Calculated properties

Nb1 O5 Ta1 (P2/m, No. 10) | MACE-MPA-0 (machine-learned potential) | cell volume (Z = 2): 180.2 Å³
Mn5Si3 (Cmmm) | r²SCAN | unit cell volume (Z = 2): 192.5 Å³ | volume per atom: 12.03 Å³
Al1 As2 B1 (P-4m2, No. 115) | rMS-RPBEl | unit cell volume (Z = 2): 147.1 Å³ | volume per atom: 18.39 Å³
In1 Mg2 Na1 S3 Se1 (Cm, No. 8) | PET-OMAD-S (machine-learned potential) | volume of the unit cell (16 atoms): 403.7 Å³ | volume per atom: 25.23 Å³
CuIr3 (Pm-3m) | GGA-PBEsol | cell volume V: 54.26 Å³ | number of formula units Z: 1 | volume per atom: 13.57 Å³
SrRh4P3 (P4/mmm) | r²SCAN | volume of the conventional unit cell (8 atoms): 133.2 Å³ | volume per atom: 16.65 Å³
ordered In0.5Ga0.5Sb (P3m1, No. 156) | r²SCAN | cell volume: 128.1 Å³ | number of atoms in the cell: 4 | volume per atom: 32.03 Å³
ordered ZrGe0.5Si0.5S4 (Pmmm, No. 47) | MACE-MPA-0 (machine-learned potential) | unit cell volume (12 atoms): 257.5 Å³